Fe<sub>2</sub>AgGa<sub>3</sub> in P4/mmm, tetragonal, AFM stacking of FM (110) layers | DFT-HSE06 | magnetic moment per atom: 0.00 μ_B/atom
Tl<sub>5</sub>Br<sub>4</sub>I in C2/m, monoclinic, (001) in-plane biaxial strain of -1.5% | DFT-PBEsol | theoretical E<sub>gap</sub>: 1.63 eV